First-principles data

r²SCAN gives In2Al2N3Sb (R3m, rhombohedral) a density of states N(E) averaged over approximately E_F ± 0.2 eV of 0.173 states/eV per atom.
HSE06 gives a S antisite on the B site in B2CS (I-42d, tetragonal) a charge-state transition level (+/0) referenced to the VBM of 0.96 eV, a charge-state transition level (+/0) under the CBM of 1.26 eV, a charge-state transition level (0/-) referenced to the VBM of 1.74 eV and a charge-state transition level (0/-) under the CBM of 0.48 eV.
HSE06 gives Sc3Pb (P63/mmc, hexagonal) a wavenumber of the lowest-lying optical phonon at the Brillouin zone centre (negative if imaginary) of 78.48 cm^-1.
r2SCAN+rVV10 predicts that melt-quenched amorphous La2O3–HfO2 (40.8 mol% La2O3, 59.2 mol% HfO2) (remark: a learned potential made the glass; this method failed its lab check; its conductivities tend to be low) has a harmonic (Allen-Feldman) thermal conductivity at 600 K of 0.833 W/(m·K).
r2SCAN+U predicts that Bi2Cu3O8 (P21/c, monoclinic) has a ħω_p of 1.86 eV, a root-mean-square Fermi velocity of 2.23 ×10⁵ m/s, a product of resistivity and mean free path of 33.6 ×10⁻¹⁶ Ω m², a minimum unscreened plasma frequency of 1.17 eV, a maximum Drude plasma frequency of 2.53 eV and a resistivity scaling figure of merit ρλ for the best axis of 18.5 ×10⁻¹⁶ Ω m².
r2SCAN+rVV10 predicts that CsRh4Pd6Zn4As4 (Cmmm) has a calculated density of 9.09 g/cm3, an energy relative to competing phases of 85 meV per atom, an atomisation energy per atom of 4.19 eV/atom and a density of states at the Fermi energy of 0.21 per eV per atom.
LDA gives Al2SnI6 (R3, rhombohedral) a calculated lowest direct band-gap energy E_dir of 2.076 eV.
r²SCAN predicts that Sc2InN (P63/mmc, hexagonal) has a resistivity ρ at 300 K of 22 uOhm cm.
MACE-MPA-0 (machine-learned potential) gives TaVGa (Imma, orthorhombic) ((100) plane strained biaxially by -1%) an E_strain of 3.190 meV per atom and a mean in-plane stress (negative in compression) of -3.420 GPa.
r²SCAN gives Sr3Ag8 (Immm, orthorhombic) an interband imaginary permittivity ε″ at 0.5 eV of 65, an interband imaginary permittivity ε″ at 0.75 eV of 36, an interband imaginary permittivity ε″ at 1 eV of 25, an interband imaginary permittivity ε″ at 1.25 eV of 27, an interband imaginary permittivity ε″ at 1.5 eV of 17 and an interband imaginary permittivity ε″ at 2 eV of 8.9.
r²SCAN gives Tb2Ru3Ge5 (Ibam, orthorhombic) a Ge 4p electron count per atom (filled states) of 2.7 and a Ge 4p-band center vs. E_F (occupied states) of -3.73 eV.
r²SCAN predicts that FePd3Au2 (Cmmm, orthorhombic) (remark: metallic, and in good metals electrons carry most of the heat) has a ratio of bulk modulus to shear modulus of 3.95, a longitudinal acoustic velocity of 4.05 km/s, a S-wave velocity V_S of 1.76 km/s, an average acoustic velocity of 1.99 km/s, a Debye characteristic temperature of 237 K and a minimal lattice thermal conductivity (k_min) of 0.68 W/(m·K).
r²SCAN gives CdRh2S4 (Fd-3m) a net magnetization of 0.0 μ_B/atom.
PBEsol, harmonic, on the crystal relaxed again in that gives zircon-type TmPO4 a highest phonon frequency as q → 0 including the nonanalytic term of 1169 cm^-1.
r2SCAN+U predicts that Ca5FeO6 (C2/m) has an antiferromagnetic-to-paramagnetic transition temperature of 0.46 K, a mean-field critical temperature of 0.90 K and a paramagnetic Curie temperature θ_p of -1.6 K.
r²SCAN gives LiBaF4 (P-1, triclinic) an electron mass 10° off the [1−10] direction of 9.3 mₑ and an electron mass 13° off the [11−1] direction of 45 mₑ.